Computed values

Compound, Symmetry, Functional, Result
Li₄MgPtS₄, "C2/m, #12", "HSEsol, of the electrons alone, at long wavelengths", birefringence Δn 0.487; index of refraction 2.199
La₆TcO₁₂, "R3̄, #148", r2SCAN shifted to the HSE06 gap, "calculated absorption edge offset above Eg 0.08 eV; direct absorption onset at α = 10 μm⁻¹ 3.44 eV; direct absorption coefficient at 589 nm 0.00 per μm; ideal solar cell efficiency η (thickness L = 0.5 μm, direct absorption) 8.7 %"
Ta2W2O11, R-3m, TASK, calculated minimum direct band gap 3.947 eV
PdCuGe, "C2/m, #12", r²SCAN, Pd 4d orbital occupancy per atom 9.3; barycentre of the filled part of the Pd 4d band referenced to the Fermi energy -3.39 eV; Cu 3d orbital occupancy per atom 9.7; barycentre of the filled part of the Cu 3d band referenced to the Fermi energy -3.37 eV; Ge 4s orbital occupancy per atom 1.5; barycentre of the filled part of the Ge 4s band referenced to the Fermi energy -8.84 eV
BiAuS₂, "Cm, #8", r2SCAN shifted to the HSE06 gap + SOC, refractive index for 589 nm light polarised at an angle of 39° to the a-axis 3.65; refractive index nb at 589 nm 4.44; n(589 nm) at 48° from c 4.54
C17H20AlNS, P-1, r2SCAN+rVV10, zz component of the N electric-field-gradient tensor in its principal axis system -4.67 ×10²¹ V/m²; ηQ(N) 0.77; N quadrupolar coupling magnitude 2.31 MHz; highest-frequency N NQR line 2.17 MHz; zz component of the Al electric-field-gradient tensor in its principal axis system 6.77 ×10²¹ V/m²; ηQ(Al) 0.19
Hf₄NiPd₇Al₄, "P4̄3m, #215", r2SCAN+rVV10, density of states within about 0.4 eV of the Fermi energy 0.532 states/eV per atom
PdAsS, "P2₁3, #198", r²SCAN, "r2SCAN resistivity of a square wire of width 8 nm at room temperature, including any spin-orbit correction 81.5 μΩ cm; Drude relaxation time at room temperature (r2SCAN, with any spin-orbit correction) 10.8 fs; ρph(77 K) from Ziman's formula (r2SCAN, with any SOC correction) 6.41 μΩ cm; plasma energy ħω_p (r2SCAN) 2.96 eV; phonon-limited TCR at room temperature (r2SCAN, including any SOC correction) 0.384 % per K; r2SCAN electrical resistivity anisotropy ratio (max/min, including any SOC correction) 1.00"
La₃ThPa₂N₆, "C2/m, #12", r²SCAN, Th 5f orbital occupancy per atom 0.6; barycentre of the filled part of the Th 5f band referenced to the Fermi energy -2.79 eV; Pa 6d orbital occupancy per atom 1.9; barycentre of the filled part of the Pa 6d band referenced to the Fermi energy -3.77 eV; Pa 5f orbital occupancy per atom 1.5; barycentre of the filled part of the Pa 5f band referenced to the Fermi energy -2.35 eV
Rb2Cu3ZnF12, R-3m, r²SCAN, PDOS(EF) of copper 3d orbitals per eV per atom of Cu 0.93; PDOS(EF) of zinc 3d orbitals per eV per atom of Zn 0.004; PDOS(EF) of fluorine 2p orbitals per eV per atom of F 0.12
FePTe, "P2₁/c, #14", r²SCAN, mean atomic volume 16.6 Å³/atom
MnPt₅, "Cmmm, #65", HSE06, mean atomic volume 15.1 Å³/atom